- Sc2Ag (Cmcm): r2SCAN reflectance (450 nm) 46 %, reflectance (550 nm) 51 %, reflectance (633 nm) 52 %, reflectance (650 nm) 52 %